DFT results

crystal; symmetry; system; theory; calculated band gap [eV]
Y2AgGa2; P4/mbm; -; r²SCAN; 0.00
ZnIn2GeO6; R3; -0.8% uniaxial strain along [0001]; GW (G0W0@r2SCAN); 3.35
W4VC5; P-6m2; -; HSE; 0.00
ordered Cd0.5Hg0.5S0.5Te0.5; P3m1; +1% biaxial strain parallel to (11-20); WC; 0.00